r2SCAN meta-GGA gives LiEuAs (space group No. 187) a magnetic moment of 7.00 μB/formula unit.
r2SCANh predicts that trirutile magnesium bismuthate has a magnetic moment of 0.00 μB/formula unit.
r2SCAN meta-GGA predicts that EuYSi₄N₇ (space group No. 186) (remark: the magnetic order is undecided) has a magnetic moment of 7.00 μB/formula unit.
r2SCAN meta-GGA predicts that Os7Ga12Al12 (space group Pm-3) has a magnetic moment of 0.00 μB/formula unit.
r2SCAN+rVV10 gives LiMn₂Zn₂P₃ (space group No. 8) a magnetic moment of 0.00 μB/formula unit.
r2SCAN+U predicts that CsTiO2 (space group I-42d) has a magnetic moment of 0.00 μB/formula unit.
r2SCAN meta-GGA predicts that LiNi₇Mo₈O₃₂ (space group No. 6) has a magnetic moment of 0.00 μB/formula unit.
r2SCAN meta-GGA gives weberite calcium pyroantimonate a magnetic moment of 0.00 μB/formula unit.
LDA (VWN) predicts that VPtS₂Se₂ (space group No. 156) (remark: another spin order may be lower) has a magnetic moment of 1.07 μB/formula unit.
HSE06 hybrid DFT gives BaNbO₂N (space group No. 51) a magnetic moment of 0.00 μB/formula unit.
DFT (PBEsol) predicts that Nb₄CrN₅ (space group No. 139) (remark: not the ground state) has a magnetic moment of 2.65 μB/formula unit.
DFT (PBEsol) gives CrPt₄Au₃ (space group No. 139) (remark: another spin order may be lower) a magnetic moment of 3.03 μB/formula unit.